Formula, Space group, Method, Remark, Result
AlC3La3, P2_1/c, r2SCAN, -, volume of the conventional unit cell 521.9 Å³; number of atoms in the cell 28
As2Ba2Ni, Immm, r2SCAN, -, volume of the conventional unit cell 263.8 Å³; number of atoms in the cell 10; volume per atom 26.38 Å³
CInNbTi, P6_3mc, PBE, -, unit cell volume 124.0 Å³; number of formula units Z 2
Al4C5W, R-3m, MACE-MPA-0 (machine-learned potential), -, "unit-cell volume (hexagonal axes, Z = 3) 300.7 Å³"
Be5Li, F-43m, r2SCAN, -, cell volume V (24 atoms) 214.8 Å³; volume per atom 8.950 Å³
CdZn2Se2Te, P3m1, Stillinger-Weber (force field), -, unit cell volume 156.9 Å³; number of formula units Z 1
Cl3KMn, Pnma, r2SCAN+rVV10, -, cell volume (20 atoms) 473.4 Å³
Au2Co4Si7, C2/m, r2SCAN, -, conventional cell volume (Z = 2) 351.8 Å³
MoV3S4Se4, P3m1, rev-vdW-DF2, -, cell volume 221.8 Å³; number of formula units Z 1; volume per atom 18.48 Å³
BIn4P5, R3m, HSE06, -, unit cell volume (hexagonal axes) 687.3 Å³; number of formula units Z 3
β-AgBiSe2, -, PBEsol, -, cell volume V (hexagonal axes) 285.0 Å³; number of formula units Z 3; volume per atom 23.75 Å³
VIr2Zn2, Cmmm, r2SCAN, -, unit cell volume 143.9 Å³; number of formula units Z 2
AlV3, Cmcm, PET-OMAD-S (machine-learned potential), -, cell volume V 215.5 Å³; number of formula units Z 4
Al7Ni3, Im-3m, r2SCAN, -, volume of the unit cell (40 atoms) 574.0 Å³; volume per atom 14.35 Å³
Hf7O16Ti, P1, r2SCAN, -, unit cell volume (24 atoms) 263.8 Å³; volume per atom 10.99 Å³
Li2NbF6, P-31m, r2SCAN+D3(BJ), -, volume of the conventional unit cell (9 atoms) 94.74 Å³
Co8CuHf3, R3m, r2SCAN, -, volume of the conventional unit cell (hexagonal axes) 472.7 Å³; number of atoms in the cell 36
BaNbO6SrTa, F-43m, r2SCAN, -, cell volume V 539.7 Å³; number of formula units Z 4; volume per atom 13.49 Å³
Fe6GaSi, P4/mmm, r2SCAN, -, unit cell volume (8 atoms) 94.32 Å³
La2Fe2GaGe3, P1, r2SCAN, -, cell volume (Z = 1) 161.8 Å³
AgBi2NaO4, C2, r2SCAN, -, volume of the conventional unit cell 252.3 Å³; number of formula units Z 2
BiNbO4, Pnna, SevenNet-l3i5 (machine-learned potential), -, unit cell volume (24 atoms) 351.7 Å³
RuSb2Y, P4/nmm, PET-MAD-S 1.6 (machine-learned potential), -, unit cell volume 183.7 Å³; number of atoms in the cell 8
Al2MgO6V, P1, r2SCAN+U, -, cell volume V 91.80 Å³; number of formula units Z 1
BiPb2TaO6, Amm2, r2SCAN+rVV10, doubtful: it relaxed to a cell whose proportions differ from the given one's by over 8%, cell volume V (20 atoms) 327.9 Å³
AmLiO2, Pnma, r2SCAN, -, cell volume V 216.8 Å³; number of atoms in the cell 16
Sc2In4O9, P-3c1, r2SCAN, -, unit cell volume (30 atoms) 372.3 Å³; volume per atom 12.41 Å³
fluorite-type H2Sc, -, r2SCAN, -, conventional cell volume 108.0 Å³; number of atoms in the cell 12
ScMg2Ir2, I4/mmm, r2SCAN, -, cell volume 165.4 Å³; number of formula units Z 2
Ga5Sb3Te3, Pmm2, PBEsol, -, cell volume V 328.0 Å³; number of formula units Z 1
GdCo5, P6/mmm, r2SCAN, -, cell volume V (6 atoms) 83.16 Å³
MgCdTe2, P-4m2, PET-OMat-S (machine-learned potential), -, conventional cell volume 141.7 Å³; number of formula units Z 1